DFT results

compound & symmetry & system & functional & result \\
\hline
CoN & F-43m & - & r²SCAN & electrons per atom (filled shells, Co 3d) 7.4; band centre from the Fermi level (filled shells, Co 3d) -2.92 eV; electrons per atom (filled shells, N 2p) 4.1; band centre from the Fermi level (filled shells, N 2p) -5.68 eV \\
InRhIrO6 & P-31c & - & r²SCAN & field gradient Vzz (In) -0.52 ×10²¹ V/m²; field gradient's asymmetry (In) 0.00; quadrupole coupling size (In) 9.71 MHz; highest NQR line (In) 1.62 MHz; field gradient Vzz (Rh) 5.11 ×10²¹ V/m²; field gradient's asymmetry (Rh) 0.00 \\
NiV2O6 & C2/c & (001) surface, 10.6 Å film & HSE & largest spin moment on one atom 1.749 μB \\
monoclinic SiSeS & P2₁/c & conduction-band electrons & HSE06 + spin-orbit coupling & Seebeck coefficient at 900 K (doping 1e+18 per cm³) -742 μV/K; Seebeck coefficient at 900 K (doping 1e+19 per cm³) -544 μV/K; Seebeck coefficient at 900 K (doping 1e+20 per cm³) -346 μV/K; Seebeck coefficient at 900 K (doping 1e+21 per cm³) -153 μV/K \\
monoclinic Rh₂PdSn₄ & C2/m & - & r²SCAN & states at Fermi level with spin-orbit coupling 0.32 per eV per atom \\
hexagonal HgP₂ & P6₃/mmc & - & r2SCAN+rVV10 & shear modulus 18.8 GPa; Young's modulus 47.4 GPa; Poisson ratio 0.26; density 6.46 g/cm³; hydrostatic bulk modulus 26.8 GPa; universal anisotropy index 8.1 \\
InCr(BO3)2 & R-3 & at 600 K & r2SCAN+U & lattice thermal conductivity 9.6 W/(m K); isotopically pure lattice thermal conductivity 9.7 W/(m K); lattice thermal conductivity in 100 nm grains 6.3 W/(m K); lattice thermal diffusivity 2.6 mm²/s; isochoric heat capacity 3.64 MJ/(m³ K); heat capacity weighted anharmonic linewidth percent of frequency 1.6 \\
tetragonal Sr₂YRh₄Sb₃ & P4̄m2 & - & r²SCAN & shear modulus 31.7 GPa; Young's modulus 85.9 GPa; Poisson ratio 0.35; density 7.69 g/cm³; hydrostatic bulk modulus 97.4 GPa; universal anisotropy index 0.18 \\